Computed values

La2Ni3GaGe4 [P-4m2] / r2SCAN / occupation n_5d per La atom 2.3 / band center ε_5d − E<sub>F</sub> of occupied La states -2.88 eV / occupation n_4f per La atom 0.2 / band center ε_4f − E<sub>F</sub> of occupied La states -1.84 eV / occupation n_3d per Ni atom 8.9 / band center ε_3d − E<sub>F</sub> of occupied Ni states -1.97 eV
Y5AgTe4 [I4/m] / r2SCAN+rVV10 / cell volume per atom 28.5 Å³ per atom
Ag4CuAu3P4 [I-42m] / r2SCAN / formation energy per atom 0.21 eV atom⁻¹
CaTiTa(PO<sub>4</sub>)<sub>3</sub> [No. 161] / r2SCAN+U / effective hole mass parallel to the ab plane 18 m_0 / hole eff. mass (c direction) 12 m_0
CaCu2Al [R-3m] / HSE12s / electronic density of states near the Fermi level (within about 0.2 eV) 0.360 states/eV per atom / average Fermi velocity 8.674 10⁵ m/s
CuAs2O4 [P42/mbc], +1.5% biaxial strain in the (110) plane, other dimensions held / r2SCAN+D3(BJ) / largest atomic spin magnetic moment 0.677 μB / energy relative to the unstrained structure 2.272 meV per atom / average in-plane normal stress (+ tensile, − compressive) 1.972 GPa
wurtzite GaN [P63mc], Be on Ga's site next to Fe on Ga's site / r2SCAN / association energy (positive = bound) for (Be<sub>Ga</sub>–Fe<sub>Ga</sub>)<sup>0</sup> from Be<sub>Ga</sub><sup>0</sup> + Fe<sub>Ga</sub><sup>0</sup> 0.58 eV / association energy (positive = bound) for (Be<sub>Ga</sub>–Fe<sub>Ga</sub>)<sup>-1</sup> from Be<sub>Ga</sub><sup>-1</sup> + Fe<sub>Ga</sub><sup>0</sup> 0.01 eV / association energy (positive = bound) for (Be<sub>Ga</sub>–Fe<sub>Ga</sub>)<sup>-2</sup> from Be<sub>Ga</sub><sup>-1</sup> + Fe<sub>Ga</sub><sup>-1</sup> -0.40 eV
ordered Ga<sub>0.5</sub>Al<sub>1.5</sub>NP [No. 156], ε<sub>biax</sub> = +4.5% in the (0001) plane / HSE06 / calculated direct band gap 0.452 eV / energy relative to the unstrained structure 38.78 meV per atom / average in-plane normal stress (+ tensile, − compressive) 8.344 GPa